Simulation summary

formula; symmetry; method; result
rhombohedral Y8SnSb3Te4; #166; r2SCAN+rVV10; cell volume (hexagonal axes, 48 atoms) 1412 Å³
tetragonal Zr3TiO8; #121; rigid-ion Morse (force field); "volume of the conventional unit cell 268.8 Å³; number of formula units Z 2"
rhombohedral LuBiAl2O6; #146; GGA-PBE; "volume of the conventional unit cell (hexagonal axes) 326.2 Å³; number of atoms in the cell 30; volume per atom 10.87 Å³"
tetragonal Tl2TeBr6; #128; r2SCAN+rVV10; "unit cell volume 582.3 Å³; number of atoms in the cell 18; volume per atom 32.35 Å³"